First-principles data

We ran vdW-DF-C09 on KLiCdO2 (C2/m) (remark: doubtful: it includes the strain energy of another functional's geometry) and found that its formation energy is -1.56 eV atom⁻¹.
We ran DFT (r2SCAN) on Ca3Ni2Ge4 (C2/m) and found that its formation energy is -0.61 eV atom⁻¹.
We ran HSE06+D3(BJ) on Li2ZrBr6 (P-31m) (remark: doubtful: it includes the strain energy of another functional's geometry) and found that its formation energy is -1.84 eV atom⁻¹.
When monoclinic PaLuSr$_{2}$O$_{6}$ (P2$_{1}$/c) is calculated with DFT (r2SCAN), the formation energy is -3.65 eV atom⁻¹.
We ran DFT (r2SCAN) on trigonal TaBaAsO$_{6}$ (P312) and found that its formation energy is -2.54 eV atom⁻¹.
When monoclinic CrGe$_{2}$Br$_{6}$ (C2/m) is calculated with r2SCAN+U+rVV10, the formation energy is -0.68 eV atom⁻¹.
When monoclinic Zn$_{2}$KCsCl$_{6}$ (C2/c) is calculated with r2SCAN+rVV10, the formation energy is -1.80 eV atom⁻¹.
When hexagonal SiNF (P6$_{3}$mc) is calculated with r2SCAN+rVV10, the formation energy is -2.11 eV atom⁻¹.
We ran DFT-PBE on triclinic InHg$_{7}$S$_{6}$Cl$_{5}$ (P$\bar{1}$) and found that its formation energy is -0.47 eV atom⁻¹.
When tetragonal HfNb$_{3}$CN$_{3}$ (P4mm) is calculated with MS1, the formation energy is -1.04 eV atom⁻¹.
We ran PBE0 on monoclinic WHf$_{7}$Sr$_{16}$O$_{32}$ (P2/m) and found that its formation energy is -3.17 eV atom⁻¹.
We ran DFT (r2SCAN) on RaBaCuInS4 (P21/c) (no spin) and found that its formation energy is -1.50 eV atom⁻¹.
We ran DFT (r2SCAN) on GdPd2Ag (P4/mmm) and found that its formation energy is -0.64 eV atom⁻¹.
When monoclinic ReEuSr$_{2}$O$_{6}$ (P2$_{1}$/c) is calculated with DFT (r2SCAN), the formation energy is -2.74 eV atom⁻¹.
We ran DFT (r2SCAN) on YScTe3Se (P-1) and found that its formation energy is -1.38 eV atom⁻¹.
We ran DFT (r2SCAN) on cubic BeFe$_{2}$P (Fm$\bar{3}$m) and found that its formation energy is -0.20 eV atom⁻¹.